| compound | symmetry | method | result |
|---|---|---|---|
| Al4AsCu2PSe4 | C222 | vdW-DF-C09 | unit cell volume 528.7 Å³; number of formula units Z 2; volume per atom 22.03 Å³ |
| (O2)PbF5 | P-1 | r2SCAN+rVV10 | volume of the conventional unit cell (Z = 1) 120.4 Å³ |
| AlHgSSb | R3m | r²SCAN | unit-cell volume (hexagonal axes, 12 atoms) 334.4 Å³ |
| BiMnSi2 | P-1 | r2SCAN+rVV10 | unit cell volume 1446 Å³; number of formula units Z 20; volume per atom 18.08 Å³ |
| Au5LaZn | I-4m2 | r²SCAN | volume of the conventional unit cell (Z = 2) 274.0 Å³; volume per atom 19.57 Å³ |
| KLiZnO2 | P3m1 | r²SCAN | unit cell volume (Z = 1) 62.81 Å³ |
| In4Se3 | Pnnm | HSEsol | cell volume 762.7 Å³; number of atoms in the cell 28 |
| Ag2KS3Sb | P-1 | HSE | unit-cell volume 717.1 Å³; number of atoms in the cell 28 |
| Al2NP | Amm2 | DFT-LDA | volume of the unit cell (Z = 6) 374.1 Å³ |
| F7NiRh | Imma | r2SCAN+U | unit cell volume 496.8 Å³; number of formula units Z 4 |
| Ba3NiOP2 | P4/mmm | PET-OMat-S (machine-learned potential) | cell volume V 210.6 Å³; number of atoms in the cell 7 |
| BrCuGa2S3 | P1 | PET-OMAD-S (machine-learned potential) | cell volume V 147.6 Å³; number of formula units Z 1 |
| AlNi4Si3Y2 | P-4m2 | r²SCAN | volume of the unit cell 149.7 Å³; number of formula units Z 1 |
| CuPSr | P-6m2 | r²SCAN | volume of the conventional unit cell (3 atoms) 62.38 Å³ |
| rhombohedral AlBiO3 | R3c | GGA-PBEsol | conventional cell volume (hexagonal axes, 30 atoms) 332.6 Å³; volume per atom 11.09 Å³ |
| MgPbS2 | P4/mmm | GGA-PBEsol | cell volume V 88.69 Å³; number of formula units Z 1 |